DFT results

Within PBEsol+DMFT, V2MoSi [P42/mmc, No. 131] is found to have a linear specific heat coefficient γ of 6.296 mJ/(mol K²).

W2Ti [Cmcm, No. 63] was studied in PBEsol+DMFT, where its linear specific heat coefficient γ equals 6.123 mJ/(mol K²).